First-principles data

formula	symmetry	functional	result
La2Y3P4	R-3m	DFT-r2SCAN	unit-cell volume (hexagonal axes, Z = 3) 721.7 Å³
NaCl-type lithium bromide	-	r²SCAN+U	unit-cell volume (Z = 4) 164.6 Å³; volume per atom 20.58 Å³
GdNiSi	P-6m2	DFT-r2SCAN	unit-cell volume (3 atoms) 55.71 Å³; volume per atom 18.57 Å³
tetragonal scandium titanium tin nitride Sc2Ti2Sn2N	I4/mmm	DFT-r2SCAN	unit-cell volume (Z = 2) 258.6 Å³; volume per atom 18.47 Å³